Rb2CO3 [P2_1/c, No. 14]
functional: rVV10
unit cell volume: 424.3 Å³
number of atoms in the cell: 24

Mo3Al2Si4 [C2]
functional: DFT (PBEsol)
conventional cell volume (18 atoms): 247.9 Å³

AuPbSeF [P4/nmm, No. 129]
functional: optB88-vdW
unit cell volume (8 atoms): 164.2 Å³
volume per atom: 20.53 Å³

BaMnSbSe4 [P-1, No. 2]
functional: r2SCAN meta-GGA
volume of the unit cell (Z = 2): 460.9 Å³
volume per atom: 32.92 Å³

barium lanthanum cobalt oxide BaLa2CoO5 [P4/mbm, No. 127]
functional: r2SCAN meta-GGA
volume of the unit cell (Z = 2): 269.5 Å³

intermetallic Pd3Cu2 [C2/m, No. 12]
functional: HISS
unit cell volume: 138.9 Å³
number of atoms in the cell: 10

CsSmSe2 [P63/mmc]
functional: r2SCAN meta-GGA
unit cell volume: 271.4 Å³
number of formula units Z: 2
volume per atom: 33.92 Å³

InAlS2 [C2]
functional: DFT (PBEsol)
volume of the conventional unit cell (16 atoms): 408.7 Å³